Calculated properties

BaIrSn2Ge (space group I4mm) | r2SCAN | unit cell volume 248.9 Å³ | number of formula units Z 2
Zn3V (space group Pm-3m, No. 221) | PBE | volume of the conventional unit cell (4 atoms) 56.12 Å³
Ru2TaTi (space group P4/mmm, No. 123) | PET-OMat-S (machine-learned potential) | unit cell volume 61.06 Å³ | number of formula units Z 1
Pb2GaSbO6 (space group P4/mmm) | PBEsol | unit cell volume 125.1 Å³ | number of formula units Z 1 | volume per atom 12.51 Å³
HfVSe3Te (space group Pm, No. 6) | rev-vdW-DF2 | cell volume V 141.7 Å³ | number of atoms in the cell 6
Ruddlesden-Popper HfSr2O4 | PET-OMAD-S (machine-learned potential) | cell volume V 209.4 Å³ | number of formula units Z 2 | volume per atom 14.95 Å³
NbUO4Cl2 (space group P-1, No. 2) | r2SCAN+rVV10 | unit cell volume 309.9 Å³ | number of formula units Z 2
Zn3Cd2Te5 (space group I-4m2, No. 119) | AM05 | cell volume V 630.3 Å³ | number of formula units Z 2